Calculated properties

r²SCAN+rVV10 with HSE06 band edges gives a S monovacancy in RhSF [P3m1] (remark: further charges may be stable) an acceptor ionization energy (0/-) of 1.03 eV, an E_CBM - E(0/-) of 1.01 eV, an E(-/2-) - E_VBM of 1.62 eV and an E_CBM - E(-/2-) of 0.43 eV.
r²SCAN with HSE06 band edges gives a Ta antisite on the vanadium site in VTa9O25 [I-4] (in the growth limit that most favours this defect) an energy of formation for net charge +3 with the electron chemical potential at the VBM of -3.12 eV and an energy of formation for net charge 0 with the electron chemical potential at the VBM of 0.09 eV.
r2SCAN gives InZnCuY [F-43m] an orbital-resolved DOS at E_F for Y 4d (eV⁻¹ per Y atom) of 0.49, an orbital-resolved DOS at E_F for Cu 3d (eV⁻¹ per Cu atom) of 0.050, an orbital-resolved DOS at E_F for Zn 3d (eV⁻¹ per Zn atom) of 0.007, an orbital-resolved DOS at E_F for In 5s (eV⁻¹ per In atom) of 0.014 and an orbital-resolved DOS at E_F for In 5p (eV⁻¹ per In atom) of 0.22.
r2SCAN predicts that the (111) surface of PdPtIn2 [P4/mmm] has a surface formation energy of 0.91 J/m2.
r2SCAN predicts that MnTaHf [I4mm] has an optical absorption per unit volume of a small spherical particle in water between 400 and 700 nm of 8.4 μm²/μm³ and an optical absorption per unit volume of a small spherical particle in water between 700 and 1350 nm of 4.9 μm²/μm³.
PBEsol gives BiLu2SbO6 [R3] a lowest q = 0 optical phonon frequency ν_opt (minus sign if imaginary) of 72.94 cm-1, an average high-frequency dielectric constant of 5.093, a static refractive index n(0) averaged over directions of 2.257 and a linear birefringence (e-ray index minus o-ray index) of -0.053.
r2SCAN predicts that Ba2PO3N [Pnma] (at 300 K) has a lattice thermal conductivity (k_L) of 1.3 W/(m K), an isotopically pure lattice thermal conductivity of 1.3 W/(m K), a lattice thermal conductivity at a crystallite size of 100 nm of 1.1 W/(m K), a lattice contribution to the thermal diffusivity of 0.68 mm²/s, an isochoric volumetric heat capacity of 1.92 MJ/(m³ K) and a mode-heat-capacity-weighted average anharmonic linewidth as a percentage of frequency of 4.1.
r²SCAN+rVV10 predicts that Ag2TaSe4 [P-42m] has an interband contribution to ε_2 at 3 eV of 6.0 and an interband contribution to ε_2 at 5 eV of 5.8.
r2SCAN predicts that ordered In0.5Ga0.5AlO3 [C2/c] has a net magnetic moment μ of 0.00 μB/atom.
r2SCAN predicts that Zn6CuPt2 [C2/m] has an elastic constant C11 of 204 GPa, an elastic constant C12 of 131 GPa, an elastic constant C13 of 102 GPa, an elastic constant C22 of 171 GPa, an elastic constant C23 of 134 GPa and an elastic constant C33 of 201 GPa.
r2SCAN gives Ta2NbAu [P4/mmm] a Nb quadrupolar coupling constant C_Q (absolute value) of 65.8 MHz and a highest pure quadrupole resonance frequency of niobium of 11.0 MHz.
r²SCAN+U predicts that LiNiSnO4 [Imma] has a B_0 of 115 GPa.
HSE06 gives Al at the Zn position in Mo2Zn3O9 [P21/m] (on the 2a site, fractional coordinates 0, 0, 0) (remark: further charges may be stable) an E(+/0) - E_VBM of 3.70 eV, a donor ionization energy (+/0) of 0.80 eV, an acceptor ionization energy (0/-) of 4.14 eV and an E_CBM - E(0/-) of 0.35 eV.
r2SCAN predicts that SrCaZn4 [F-43m] has a position of the reflectivity dip of 540 nm and a R_min at the reflectivity dip of 67 %.
r²SCAN+rVV10 predicts that ordered MgTe0.8S0.2 [P3m1] (evaluated at temperature T = 300 K) has a lattice thermal conductivity (k_L) of 5.8 W/(m K), an isotopically pure lattice thermal conductivity of 6.0 W/(m K), a lattice thermal conductivity at a crystallite size of 100 nm of 3.3 W/(m K), a lattice contribution to the thermal diffusivity of 4.7 mm²/s, an isochoric volumetric heat capacity of 1.24 MJ/(m³ K) and a mode-heat-capacity-weighted average anharmonic linewidth as a percentage of frequency of 1.3.
PET-OMat-S (machine-learned potential) predicts that ordered PbS0.5Se0.5 [I41/amd] has a volume per atom of 28.6 Å^3/atom.
r2SCAN predicts that ordered TiGe0.5Si0.5 [Amm2] has a DOS at the Fermi level of 0.31 per eV per atom.
MS2 predicts that ytterbium hexaboride (YbB6) [Pm-3m] has a net magnetic moment μ of 0.03 μB/atom.
r2SCAN predicts that Au2ScGe [Cmcm] has a volume per atom of 18.4 Å^3/atom.
r2SCAN gives Ti3SiC [Cmcm] an elastic constant C44 of 121 GPa, an elastic constant C55 of 140 GPa and an elastic constant C66 of 158 GPa.
r²SCAN+rVV10 predicts that trigonal MgBr2 (0001) with a hexagonal NiSb (0001) overlayer (remark: this method failed a lab check: work of separation) has a work of separation W_sep of 0.631 J/m2.
r2SCAN predicts that InCuCo2MnSi [R3m] has a formation energy of -0.21 eV per atom.
r²SCAN+rVV10 gives AlNiCe [P-62m] a volume per atom of 18.0 Å^3/atom.
r²SCAN+rVV10 gives AgPdLa2Sb4 [P-4m2] a mean atoms-in-molecules (AIM) basin volume for La of 22.6 Å3, a mean atoms-in-molecules (AIM) basin volume for Pd of 20.4 Å3, a mean atoms-in-molecules (AIM) basin volume for Ag of 19.0 Å3 and a mean atoms-in-molecules (AIM) basin volume for Sb of 30.4 Å3.
r2SCAN gives ZrScP [Pnma] a modulus of rigidity (G) of 67.7 GPa, an elastic modulus (E) of 171 GPa, a Poisson's coefficient ν of 0.27, a calculated density of 5.07 g/cc and a K of 121 GPa.
r2SCAN gives half-Heusler SnCoV a B_0 of 163 GPa.
r2SCAN gives lithium tellurate (Li2TeO4) [P4122] a NLO coefficient d_powder of 0.00 pm/V and a largest nonlinear optical coefficient d with fundamental and second harmonic polarised in the same direction of 0.00 pm/V.
r2SCAN gives Zn9Rh2Ca [I41/amd] a Drude plasma frequency of 3.67 eV, an RMS Fermi velocity of 4.37 ×10⁵ m/s, an electrical resistivity times electron MFP of 17.8 ×10⁻¹⁶ Ω m², a minimum plasma frequency of 3.56 eV, a maximum Drude plasma frequency of 3.89 eV and a ρλ along the most favorable axis of 16.6 ×10⁻¹⁶ Ω m².
r²SCAN+rVV10 predicts that Sc3AsTe3 [P21/m] has a Sc–As nearest-neighbor distance of 2.75 angstrom and a Sc–Te nearest-neighbor distance of 2.78 angstrom.
r2SCAN predicts that BaCu3In3 [Pmmn] has a volume per atom of 21.3 Å^3/atom.
r2SCAN gives Ni4TiSi2 [P42/mnm] an orbital-resolved DOS at E_F for Ti 3d (eV⁻¹ per Ti atom) of 1.28, an orbital-resolved DOS at E_F for Ni 3d (eV⁻¹ per Ni atom) of 0.61 and an orbital-resolved DOS at E_F for Si 3p (eV⁻¹ per Si atom) of 0.30.
PET-OMAD-S (machine-learned potential) predicts that alpha-tin(II) sulfide (biaxial ε_∥ = +1%, (100) plane) (remark: doubtful: it relaxed to a cell whose proportions differ from the given one's by over 8%) has a strain energy of 1.313 meV atom⁻¹ and a mean biaxial stress (tension positive) of 0.818 GPa.